{"compound": "MgBeC2N4", "space_group": "C222", "method": "PET-OMat-S (machine-learned potential)", "alloy formation enthalpy from the I-4m2 parent compounds BeCN2 and MgCN2 [meV per atom]": -7.041}